DFT results

TiSn3O8 in No. 71 by MS-B86bl → conventional cell volume 288.3 Å³, number of formula units Z 2
HfZr3Ta4N4 in No. 107 by DFT-PBEsol → conventional cell volume 338.0 Å³, number of formula units Z 2
NbWCN in No. 38 by SevenNet-0 (machine-learned potential) → conventional cell volume (Z = 4) 179.0 Å³
Na2CoGaO4 in No. 12 by PET-OMat-S+D3(BJ) (machine-learned potential) → conventional cell volume (Z = 2) 157.7 Å³
InSbSTe2 in No. 160 by DFT (LDA) → conventional cell volume (hexagonal axes, Z = 3) 408.1 Å³
B-tantalum pentoxide in No. 15 by WC → conventional cell volume (Z = 4) 332.9 Å³
calcium telluride in No. 194 by r2SCAN+rVV10 → conventional cell volume 129.3 Å³, number of formula units Z 2, volume per atom 32.32 Å³
PdCu2Be3 in No. 164 by r2SCAN+rVV10 → conventional cell volume 60.60 Å³, number of formula units Z 1, volume per atom 10.10 Å³
RbPbInP2 in No. 115 by DFT-PBE → conventional cell volume (5 atoms) 188.9 Å³, volume per atom 37.79 Å³
Na2BeTe2 in Ibam by r2SCAN+rVV10 → conventional cell volume (20 atoms) 520.2 Å³
In3Al3PSb5 in No. 156 by rev-vdW-DF2 → conventional cell volume 379.6 Å³, number of atoms in the cell 12
KGeO6I in P312 by DFT-PBEsol → conventional cell volume 133.2 Å³, number of atoms in the cell 9, volume per atom 14.80 Å³
LaBiAl2O6 in No. 121 by revTPSS → conventional cell volume (Z = 2) 216.9 Å³
ZrGe3O8 in No. 10 by SevenNet-0 (machine-learned potential) → conventional cell volume (Z = 1) 127.2 Å³, volume per atom 10.60 Å³
PbHgSSe in No. 156 by DFT-r2SCAN → conventional cell volume 114.6 Å³, number of formula units Z 1
InPbSi in No. 194 by DFT-PBEsol → conventional cell volume 142.0 Å³, number of formula units Z 2
indium nitride by CAM-B3LYP → conventional cell volume 61.64 Å³, number of atoms in the cell 4, volume per atom 15.41 Å³
Ba2GdInTe5 in Cmc21 by r2SCAN+D3 → conventional cell volume 1313 Å³, number of atoms in the cell 36
OsSnSe in Pmn21 by DFT-PBE → conventional cell volume 120.4 Å³, number of atoms in the cell 6
ScCu2Ni2In in No. 115 by DFT-r2SCAN → conventional cell volume 166.8 Å³, number of formula units Z 2
Th2GeTe2 in No. 166 by r2SCAN+rVV10 → conventional cell volume (hexagonal axes, Z = 3) 519.6 Å³, volume per atom 34.64 Å³
Pd4SiGe in No. 187 by MACE-MPA-0 (machine-learned potential) → conventional cell volume 89.22 Å³, number of formula units Z 1
Y2SbO2 in No. 139 by OFR2 → conventional cell volume 191.1 Å³, number of formula units Z 2, volume per atom 19.11 Å³
In6Se5 in No. 12 by DFT-r2SCAN → conventional cell volume (22 atoms) 582.6 Å³